Computed values

Ag2MnF8 (space group P-3m1) / r2SCAN+U shifted to the HSE06 gap / calculated onset–gap separation (E_onset − E_gap): 0.04 eV / energy at which direct absorption first reaches 10 per micrometre: 2.54 eV / linear absorption coefficient (direct transitions, 589 nm): 0.00 per μm / limiting efficiency of a 0.5-micrometre-thick solar cell based on the direct absorption spectrum: 12.8 %
zinc silicide (ZnSi64) (space group P-43m) / r2SCAN / bulk elastic modulus: 95 GPa
Ta4NbRu intermetallic (space group P4/mmm) / r2SCAN / avg. Bader vol. (Ta): 16.8 Å3 / avg. Bader vol. (Nb): 16.5 Å3 / avg. Bader vol. (Ru): 19.1 Å3
YAlGeO5 (space group Pbam), n-type conduction / HSE06+SOC / S at carrier concentration 1e+18 cm⁻³ and T = 600 K: -490 μV/K / S at carrier concentration 1e+19 cm⁻³ and T = 600 K: -295 μV/K / S at carrier concentration 1e+20 cm⁻³ and T = 600 K: -122 μV/K
zirconium iron arsenide (Zr3Fe4As4) (space group Pm) / r2SCAN / max. atomic-sphere spin moment ms: 2.67 Bohr magnetons
Pb2(SeO4)F2 (space group C2/c) / r2SCAN shifted to the HSE06 gap / long-wavelength refractive index: 1.93 / high-frequency dielectric constant: 3.74 / real part of the complex refractive index at 589 nm: 1.97 / optical birefringence (λ → ∞): 0.037 / 589 nm birefringence: 0.040 / Abbe number Vd: 33
silver sulfide (Ag2S3) (space group Fdd2) / r2SCAN / NLO coefficient d_powder: 27.6 pm/V / largest nonlinear optical coefficient d with fundamental and second harmonic polarised in the same direction: 48.8 pm/V / Miller's ratio: 0.122 pm/V
rubidium tin oxide (Rb2Sn2O3) (space group R-3m) / r2SCAN+SOC / spin splitting of the valence band: 0.00 meV / k-linear spin-splitting coefficient of the valence band: 0.00 eV Å / spin-splitting energy ΔE (CB): 0.00 meV / conduction-band spin-splitting coefficient α: 0.00 eV Å